Simulation summary

[r2SCAN+rVV10] Sr₃Mg₂Bi₄ in C2/m: unit-cell volume (Z = 2) = 599.8 Å³
[r2SCAN+D3] GdC2 in I4/mmm: unit-cell volume = 85.68 Å³, number of atoms in the cell = 6
[r2SCAN-L] Nb₄CuIn in I422: unit-cell volume = 215.6 Å³, number of formula units Z = 2
[DFT (r2SCAN)] LaAg2Al in P63/mmc: unit-cell volume = 184.2 Å³, number of formula units Z = 2
[DFT (PBEsol)] Ag₂InAlO₂Se₂ in P1 (remark: doubtful: it relaxed to a cell whose proportions differ from the given one's by over 8%): unit-cell volume = 151.8 Å³, number of formula units Z = 1, volume per atom = 18.97 Å³
[optPBE-vdW] ZnAlAsO in Pca2₁: unit-cell volume (Z = 4) = 276.4 Å³
[vdW-DF2] BiGaO₃ in P6₃/mmc: unit-cell volume (10 atoms) = 150.9 Å³
[DFT (r2SCAN)] Sc2Hf3C4N in R-3m: unit-cell volume (hexagonal axes) = 370.5 Å³, number of atoms in the cell = 30
[DFT (r2SCAN)] Ba2CrN3 in P-1: unit-cell volume = 215.5 Å³, number of formula units Z = 2
[DFT (PBEsol)] rock-salt TiC in Fm-3m: unit-cell volume (8 atoms) = 79.12 Å³
[r2SCAN+rVV10] Tl₂CuF₄ in I4/mmm: unit-cell volume = 230.0 Å³, number of formula units Z = 2
[SCAN] magnesiochromite (MgCr₂O₄) (remark: not the ground state): unit-cell volume (Z = 8) = 581.1 Å³, volume per atom = 10.38 Å³
[DFT (r2SCAN)] NaBaH₃ in Pm3̄m: unit-cell volume (5 atoms) = 76.70 Å³, volume per atom = 15.34 Å³
[PET-OMat-S (machine-learned potential)] In₄GaAlP₆ in Pm: unit-cell volume = 293.2 Å³, number of atoms in the cell = 12
[revTPSS] orthorhombic Ti₃Sn: unit-cell volume = 278.2 Å³, number of atoms in the cell = 16, volume per atom = 17.39 Å³
[DFT (r2SCAN)] TaIr in P4/mmm: unit-cell volume (2 atoms) = 31.66 Å³
[rev-vdW-DF2] FeSbTe₄ in P2/m: unit-cell volume = 160.0 Å³, number of formula units Z = 1
[DFT (PBEsol)] RbLuTe₂ in R3̄m: unit-cell volume (hexagonal axes) = 417.5 Å³, number of atoms in the cell = 12, volume per atom = 34.80 Å³
[PET-OMat-S (machine-learned potential)] CoAu2CuSn2 in Immm (remark: not the ground state): unit-cell volume = 218.0 Å³, number of atoms in the cell = 12
[r2SCAN+rVV10] CaSb4Te7 in P-3m1: unit-cell volume (Z = 1) = 394.3 Å³
[SCAN+rVV10] CsRbH₂Br₂Cl₂ in C2: unit-cell volume = 476.0 Å³, number of formula units Z = 2
[DFT (PBEsol)] ZrNbV₂N₄ in Pmm2: unit-cell volume (8 atoms) = 77.55 Å³
[DFT (r2SCAN)] YSc₅Pt₆ in Cmmm: unit-cell volume = 439.4 Å³, number of formula units Z = 2, volume per atom = 18.31 Å³
[r2SCAN+U] Ca2MnMoO6 in P-1: unit-cell volume (Z = 2) = 236.0 Å³